Simulation summary

Formula	Symmetry	Theory	Result
orthorhombic SrAlSiN3	Pmn2_1	r2SCAN+rVV10	shear modulus 103 GPa; Young's modulus 257 GPa
hollandite-type KIr4O8	I4/m	DFT (r2SCAN)	shear modulus 38 GPa; Young's modulus 105 GPa
hexagonal Zr6AgSb2	P-62m	DFT (r2SCAN)	shear modulus 57.4 GPa; Young's modulus 148 GPa; Poisson ratio 0.29; density 7.42 g/cm³; hydrostatic bulk modulus 116 GPa; universal anisotropy index 0.27
Sr2Zn3In6	P-62m	DFT (r2SCAN)	shear modulus 26.4 GPa; Young's modulus 66.9 GPa; Poisson ratio 0.27; density 6.32 g/cm³; hydrostatic bulk modulus 47.6 GPa; universal anisotropy index 0.60